With r2SCAN, we obtain for AlAs2In3N2 (space group R3m) a formation energy from the elements of -0.12 eV per atom. Calculations on BaGaMg2Pd (space group P4/mmm) with r2SCAN yield a Drude plasma energy ħΩ_p of 2.76 eV, a square root of the mean-square Fermi velocity of 5.00 ×10⁵ m/s, a bulk resistivity × electron mean free path of 35.5 ×10⁻¹⁶ Ω m², a minimum plasma frequency of 2.67 eV, a ħω_p (max) of 2.93 eV and an electrical resistivity times electron mean free path (ρ·λ) for transport along the best axis of 30.5 ×10⁻¹⁶ Ω m². Calculations on CuSbSe3Tl (space group P21/m) with r²SCAN+rVV10 yield a resistivity × MFP, worst axis of 102 ×10⁻¹⁶ Ω m². Calculations on CdCl6Tc (space group P-31m) with r²SCAN+rVV10 yield a nearest-neighbour Tc–Cl distance of 2.37 angstrom and a nearest-neighbour Cd–Cl distance of 2.63 angstrom. With PET-OMat-S (machine-learned potential), we obtain for neutral Nb on the vanadium site (Nb_V) in NbSnTiV (space group F-43m) (32-atom cell, from the pure elements) a defect formation energy of 0.06 eV. Calculations on a BaTiO3(100) (P4mm)/PbZrO3(001) (Pbam) stack with r²SCAN+rVV10 yield a work of interfacial separation of 2.53 J/m², a shortest film–substrate distance of 2.11 angstrom and an interface dipole (ID) of -2.26 eV. With DD-r²SCANH with spin-orbit coupling, we obtain for In4AsP3 (space group P-43m) a calculated energy gap of 1.20 eV. Calculations on GeTe (space group Pnma) with HSE06 + spin-orbit coupling yield an undoped c-axis Seebeck coefficient at 300 K of 788 uV/K, an undoped c-axis Seebeck coefficient at 600 K of 459 uV/K and an undoped c-axis Seebeck coefficient at 900 K of 327 uV/K. Calculations on InVF3 (space group C2/m) with r²SCAN+U+rVV10 yield a C11 of 31.4 GPa, a C12 of 11.2 GPa, a C13 of 7.8 GPa, a C22 of 134 GPa, a C23 of 19.2 GPa and a C33 of 25.6 GPa. Calculations on Pnma LaAsTe(001) on Fd-3m Si(110), fit 2 with r²SCAN+rVV10 yield a work of interfacial separation of 1.26 J/m², a shortest film–substrate distance of 2.56 angstrom and an interface dipole (ID) of -1.38 eV. With r2SCAN, we obtain for ThCr2Si2-type As2LaPd2 an unscreened Drude plasma energy of 4.15 eV, a minimum unscreened plasma energy over polarizations of 3.87 eV, an energy of the lowest plasmon mode of 3.12 eV, a transparency bandwidth above the plasmon resonance of 0.00 eV, a solar absorptance of an opaque sample of 48 % and a T_lum (film thickness 10 nm) of 33 %. With r2SCAN, we obtain for Co6Ge6Ti (space group P6/mmm) a formation energy from the elements of -0.14 eV per atom. With TASK, we obtain for BiPTl2 (space group I-42d) an electronic DOS in a window of about ±0.4 eV centered on the Fermi energy of 0.109 states/eV per atom. Calculations on CaK2SnTe4 (space group I-42m) with HSE06 yield a calculated E_g^dir of 1.76 eV, a calculated band gap with SOC of 1.66 eV and a calculated direct gap E_g,dir with spin-orbit coupling included of 1.70 eV. With PBEsol+DMFT, we obtain for AgCr2O8Sc (space group I-4m2) a calculated energy gap of 0.30 eV. With r2SCAN, we obtain for AlNi2SbZr2 (space group I-42d) a 1D u_rms(Zr) at 298 K of 0.063 angstrom, a 1D u_rms(Ni) at 298 K of 0.067 angstrom, a 1D u_rms(Al) at 298 K of 0.073 angstrom and a 1D u_rms(Sb) at 298 K of 0.063 angstrom. With r²SCAN + spin-orbit coupling, we obtain for ordered Hg0.5Cd0.5Te (space group R3m) (remark: The undoped crystal's own electrons and holes change the coefficient by 10 μV/K or more up to 10¹⁹ per cm³ at 300 K, up to 10¹⁹ at 600 K and up to 10²⁰ at 900 K, and the second set's often at heavier doping and lower temperature too. Those values, of which some even have their sign reversed, hang on the gap, and on giving electrons and holes the same relaxation time. r2SCAN can close a real gap. HSE06 gives these bands a gap of 0.32 eV) an intrinsic thermopower at 300 K of -69 uV/K, an intrinsic thermopower at 600 K of -67 uV/K and an intrinsic thermopower at 900 K of -64 uV/K. Calculations on I4InNp (space group C2/c) with r²SCAN+rVV10 yield a 5p orbital population per I atom (occupied states) of 5.2 and an occupied I 5p band centre relative to the VBM of -2.65 eV. With mBEEF, we obtain for AsSc2 (space group P4/nmm) an atomic volume of 20.0 Å3/atom. Calculations on Al2NiO4 (space group Cm) with HSE06 yield a calculated E_g^dir of 4.21 eV. Calculations on F4Ge (space group C2/c) (+1% biaxial strain in the (010) plane) with vdW-DF-cx yield an electron effective mass m* of 0.97 m_0. With r2SCAN, we obtain for the (101) facet of AlFe2Mn (space group I4mm) (terminated by a half-occupied layer of Fe over Mn) an electron work function of 3.80 eV. Calculations on Ni6Zn5Zr (space group P2/m) with r2SCAN yield an optical reflectivity R at 450 nm of 50 %, an optical reflectivity R at 550 nm of 56 %, an optical reflectivity R at 633 nm of 56 % and an optical reflectivity R at 650 nm of 57 %. Calculations on the (100) facet of AgLaSb2 (space group P4/nmm) (8.8 Å film) with PBEsol yield a surface energy of 0.99 J/m².